First-principles data

Formula; Symmetry; Functional; Result
SrRu2P2; I4/mmm; r²SCAN; "Sr 4d partial density of states at the Fermi level per eV per Sr atom 0.15; Ru 4d partial density of states at the Fermi level per eV per Ru atom 0.41; P 3p partial density of states at the Fermi level per eV per P atom 0.21"
Au3GeSb2; I4/mmm, No. 139; r²SCAN; "Au 5d partial density of states at the Fermi level per eV per Au atom 0.12; Ge 4s partial density of states at the Fermi level per eV per Ge atom 0.050; Ge 4p partial density of states at the Fermi level per eV per Ge atom 0.53; Sb 5s partial density of states at the Fermi level per eV per Sb atom 0.036; Sb 5p partial density of states at the Fermi level per eV per Sb atom 0.67"
Ti2BiAs; P63/mmc, No. 194; r²SCAN; "Ti 3d partial density of states at the Fermi level per eV per Ti atom 0.72; Bi 6s partial density of states at the Fermi level per eV per Bi atom 0.006; Bi 6p partial density of states at the Fermi level per eV per Bi atom 0.051; As 4s partial density of states at the Fermi level per eV per As atom 0.001; As 4p partial density of states at the Fermi level per eV per As atom 0.022"
LaAu2InGe; P4/nmm, No. 129; r²SCAN; Ge 4p partial density of states at the Fermi level per eV per Ge atom 0.33
TiVRh2; Amm2; r²SCAN; "Ti 3d partial density of states at the Fermi level per eV per Ti atom 0.58; V 3d partial density of states at the Fermi level per eV per V atom 0.74; Rh 4d partial density of states at the Fermi level per eV per Rh atom 0.22"
MgAg2Ga; P63/mmc, No. 194; r²SCAN; "Ag 4d partial density of states at the Fermi level per eV per Ag atom 0.044; Ga 4s partial density of states at the Fermi level per eV per Ga atom 0.063; Ga 4p partial density of states at the Fermi level per eV per Ga atom 0.52"
Sc5NiRu4; P4/mmm, No. 123; r²SCAN; "Sc 3d partial density of states at the Fermi level per eV per Sc atom 0.36; Ni 3d partial density of states at the Fermi level per eV per Ni atom 0.26; Ru 4d partial density of states at the Fermi level per eV per Ru atom 0.43"
La2IrSn8; P4/mmm, No. 123; r²SCAN; "La 5d partial density of states at the Fermi level per eV per La atom 0.25; La 4f partial density of states at the Fermi level per eV per La atom 0.14; Ir 5d partial density of states at the Fermi level per eV per Ir atom 0.19; Sn 5s partial density of states at the Fermi level per eV per Sn atom 0.048; Sn 5p partial density of states at the Fermi level per eV per Sn atom 0.22"
Cu6AuGe2; Immm, No. 71; r²SCAN; "Cu 3d partial density of states at the Fermi level per eV per Cu atom 0.090; Au 5d partial density of states at the Fermi level per eV per Au atom 0.071; Ge 4s partial density of states at the Fermi level per eV per Ge atom 0.071; Ge 4p partial density of states at the Fermi level per eV per Ge atom 0.33"
ScCrCo2Sb2; Pmn21, No. 31; r²SCAN; "Sc 3d partial density of states at the Fermi level per eV per Sc atom 0.30; Cr 3d partial density of states at the Fermi level per eV per Cr atom 0.85; Co 3d partial density of states at the Fermi level per eV per Co atom 0.58; Sb 5s partial density of states at the Fermi level per eV per Sb atom 0.020; Sb 5p partial density of states at the Fermi level per eV per Sb atom 0.19"
BaLa7Mn8O24; Pm-3m, No. 221; r²SCAN+U; "Ba 5d partial density of states at the Fermi level per eV per Ba atom 0.002; La 5d partial density of states at the Fermi level per eV per La atom 0.002; La 4f partial density of states at the Fermi level per eV per La atom 0.002; Mn 3d partial density of states at the Fermi level per eV per Mn atom 0.20; O 2p partial density of states at the Fermi level per eV per O atom 0.049"
Li2Mg2RuPdSn2; P-4m2, No. 115; r²SCAN; "Ru 4d partial density of states at the Fermi level per eV per Ru atom 1.39; Pd 4d partial density of states at the Fermi level per eV per Pd atom 0.17; Sn 5s partial density of states at the Fermi level per eV per Sn atom 0.047; Sn 5p partial density of states at the Fermi level per eV per Sn atom 0.62"
In4GeS3; Pmmn; r²SCAN+rVV10; "In 5s partial density of states at the Fermi level per eV per In atom 0.15; In 5p partial density of states at the Fermi level per eV per In atom 0.11; Ge 4s partial density of states at the Fermi level per eV per Ge atom 0.050; Ge 4p partial density of states at the Fermi level per eV per Ge atom 0.11; S 3p partial density of states at the Fermi level per eV per S atom 0.081"
Hg2GePo4; I-4, No. 82; r²SCAN+rVV10; "Hg 5d partial density of states at the Fermi level per eV per Hg atom 0.001; Ge 4s partial density of states at the Fermi level per eV per Ge atom 0.00; Ge 4p partial density of states at the Fermi level per eV per Ge atom 0.001; Po 6p partial density of states at the Fermi level per eV per Po atom 0.012"
YHf4Zn5; P4/mmm, No. 123; r²SCAN; "Y 4d partial density of states at the Fermi level per eV per Y atom 0.93; Hf 5d partial density of states at the Fermi level per eV per Hf atom 0.53; Zn 3d partial density of states at the Fermi level per eV per Zn atom 0.011"
Cr3SiB4; Pmmm, No. 47; r²SCAN; "Cr 3d partial density of states at the Fermi level per eV per Cr atom 0.71; Si 3p partial density of states at the Fermi level per eV per Si atom 0.054; B 2p partial density of states at the Fermi level per eV per B atom 0.062"